According to r²SCAN, ZnSiO3 (space group Pbca) (remark: without LO-TO splitting) has a top zone-centre optical mode of 1114 cm⁻¹.

According to HSE, monoclinic Pb2SiS4 (space group P2_1/m) (remark: without LO-TO splitting) has a top zone-centre optical mode of 550 cm⁻¹.

According to Stillinger-Weber (force field), monoclinic CdZn3S3Te (space group Cm) (+1.5% axial strain in the [100] direction) (remark: without LO-TO splitting) has a top zone-centre optical mode of 433 cm⁻¹.

According to HSE, tetragonal Ba3BeN2O (space group P4/mmm) (remark: without LO-TO splitting) has a top zone-centre optical mode of 1206 cm⁻¹.

According to optB88-vdW, monoclinic SnGeSeTe (space group P2_1/m) (remark: without LO-TO splitting) has a top zone-centre optical mode of 190 cm⁻¹.

According to GGA-PBEsol, orthorhombic HfRhAl (space group Pnma) (remark: without LO-TO splitting) has a top zone-centre optical mode of 339 cm⁻¹.

At the r²SCAN level, orthorhombic K2Cu(CO3)2 (space group Fdd2) (remark: without LO-TO splitting) shows a top zone-centre optical mode of 1548 cm⁻¹.

According to PET-OMat-S (machine-learned potential), hexagonal TaW2AlC2 (space group P6_3/mmc) (remark: without LO-TO splitting) has a top zone-centre optical mode of 639 cm⁻¹.

At the GGA-PBEsol level, tetragonal MoTaNbC3 (space group P4mm) (remark: without LO-TO splitting) shows a top zone-centre optical mode of 650 cm⁻¹.

According to MACE-MPA-0+D3(BJ) (machine-learned potential), rhombohedral Ba3Lu4O9 (space group R32) (remark: without LO-TO splitting) has a top zone-centre optical mode of 668 cm⁻¹.

According to r2SCAN+rVV10, rhombohedral HfSnO3 (space group R-3) (remark: without LO-TO splitting) has a top zone-centre optical mode of 691 cm⁻¹.

According to r²SCAN, triclinic Mg2V2O7 (biaxial ε_∥ = -3%, (010) plane) (remark: without LO-TO splitting) has a top zone-centre optical mode of 1057 cm⁻¹.

According to HSE, trigonal Ti6O (space group P-31m) (+1.2% axial strain in the [0001] direction) (remark: without LO-TO splitting) has a top zone-centre optical mode of 503 cm⁻¹.

At the PET-OMat-S (machine-learned potential) level, Li3ScBi2 (space group P-3m1) (on the lattice of Li3TbBi2) (remark: without LO-TO splitting) shows a top zone-centre optical mode of 343 cm⁻¹.

According to r2SCAN+D3(BJ), trigonal TiZrSe4 (space group P-3m1) (remark: without LO-TO splitting) has a top zone-centre optical mode of 288 cm⁻¹.

At the GGA-PBEsol level, tetragonal FeIr2Ni (space group I-4m2) (remark: without LO-TO splitting) shows a top zone-centre optical mode of 239 cm⁻¹.

According to r2SCAN+rVV10, orthorhombic CsHoZnTe3 (space group Cmcm) (remark: without LO-TO splitting) has a top zone-centre optical mode of 190 cm⁻¹.

According to PET-OMAD-S (machine-learned potential), tetragonal LaRhAl5 (space group P4/mmm) (remark: without LO-TO splitting) has a top zone-centre optical mode of 355 cm⁻¹.

According to GGA-PBEsol, monoclinic Hf3V4N7 (space group C2/m) (remark: without LO-TO splitting) has a top zone-centre optical mode of 734 cm⁻¹.

At the HSE level, tetragonal LaNb2Ru3 (space group P4/mmm) (remark: without LO-TO splitting) shows a top zone-centre optical mode of 292 cm⁻¹.

At the GGA-PBEsol level, monoclinic MgGeP2O8 (space group C2/m) (remark: without LO-TO splitting) shows a top zone-centre optical mode of 1206 cm⁻¹.

According to r²SCAN, rhombohedral InAl4P4Sb (space group R3m) (+1.5% axial strain in the [11-20] direction) (remark: without LO-TO splitting) has a top zone-centre optical mode of 463 cm⁻¹.

At the DFT-LDA level, cubic LaCuSn (space group F-43m) (remark: without LO-TO splitting) shows a top zone-centre optical mode of 157 cm⁻¹.

According to GGA-PBEsol, rhombohedral Hg4SSe3 (space group R3m) (constrained to the Cd4SSe3 lattice) (remark: without LO-TO splitting) has a top zone-centre optical mode of 255 cm⁻¹.